Q: What does PBEsol+DMFT at 600 K with a fixed double counting, paramagnetic give for Ti5Ge4 (space group Pnma)?
A: The DMFT gap in the paramagnetic phase is 0.0 eV, the mass renormalisation factor within DMFT is 1.20, the Sommerfeld coefficient γ per formula unit from DMFT is 14.3 mJ/(mol K²), the maximum instantaneous local moment along a single axis (DMFT) is 1.65 Bohr magnetons and the largest dynamically screened local magnetic moment along a single axis in the paramagnetic phase (DMFT) is 0.10 Bohr magnetons.

Q: What does r²SCAN give for MgTiIr₂ (space group #225)?
A: The calculated direct band gap is 0.18 eV and the calculated band gap including spin-orbit coupling is 0.00 eV.